First-principles data

monoclinic TlCd2InBr6 in C2/c by r2SCAN+rVV10 -> magnitude of the In quadrupole coupling constant 37.8 MHz, highest pure quadrupole resonance frequency of indium 6.30 MHz